First-principles data

formula & space group & functional & theoretical band gap [eV] \\
\hline
La4Co5Ir & C2/m & r2SCAN & 0.0 \\